We ran DFT-PBEsol on tetragonal rubidium lanthanum titanium sulfide RbLaTi2S6 (#123) and found that its cell volume V is 210.8 Å³, its number of atoms in the cell is 10 and its volume per atom is 21.08 Å³.